DFT results

compound, symmetry, case, functional, cubic-to-harmonic force ratio in percent at classical thermal displacements, % of heat-carrying phonon scattering from 4ph processes, coherences' conductivity κ_C as a percentage of total lattice thermal conductivity
GdCuO2, #166, at 300 K, r²SCAN, 20, 17, 1
orthorhombic CuFe2S3, -, at 300 K, r²SCAN, 22, 11, 3
Ba3Ru2O9, #167, at 600 K, r²SCAN, 27, 11, 30
Ba4NiO6, R-3c, at 600 K, r²SCAN+U, 23, 9, 22
Mg2Ga2S5, P-3m1, at 300 K, r²SCAN+rVV10, 18, 7, 2
LaMoO4, #63, at 600 K, r²SCAN+U, 23, 13, 18
ZrS (zirconium monosulfide), #129, at 300 K, r²SCAN, 19, 27, 2
Ba2AlH7, #15, at 300 K, r²SCAN, 21, 8, 5
CaTaF7 (calcium heptafluorotantalate), #11, at 300 K, r²SCAN, 15, 15, 35
SrPtTeO6, P312, at 300 K, r²SCAN, 13, 5, 1
perovskite barium zirconium sulfide, #62, at 300 K, r²SCAN+rVV10, 18, 9, 22
scheelite-type scandium vanadate, -, at 600 K, r²SCAN, 20, 9, 31
BaSr2As4, #43, at 300 K, r²SCAN+rVV10, 21, 5, 10
CrMoO3, R-3, at 600 K, r²SCAN+U, 21, 4, 2
BiCu2O2(PO4), #62, at 300 K, r²SCAN, 15, 15, 15
melilite-type Sm2Be2GeO7, -, at 300 K, r²SCAN, 15, 4, 6